Computed values

1. BaLaYMnO6 [Cmcm, no. 63]: r2SCAN+U conventional cell volume (Z = 4) 587.2 Å³, volume per atom 14.68 Å³
2. TaSnS2Te2 [Imm2, no. 44]: LAK volume of the conventional unit cell 780.7 Å³, number of formula units Z 4
3. Ru3Ir [Pmm2, no. 25]: DFT (LDA) unit-cell volume 53.17 Å³, number of formula units Z 1
4. LiNbIrAl [P4/nmm]: DFT-r2SCAN unit-cell volume (8 atoms) 120.0 Å³
5. VW2C2 [Immm]: SevenNet-l3i5 (machine-learned potential) unit cell volume 112.8 Å³, number of atoms in the cell 10
6. Ta5Te2 [I4/mmm, no. 139]: rVV10 cell volume V (14 atoms) 307.2 Å³
7. beta-Po: DFT-r2SCAN (remark: doubtful) unit cell volume (hexagonal axes) 111.2 Å³, number of atoms in the cell 3, volume per atom 37.06 Å³
8. Cs3Na2Br5 [Cmmm, no. 65]: DFT-r2SCAN conventional cell volume 783.0 Å³, number of formula units Z 2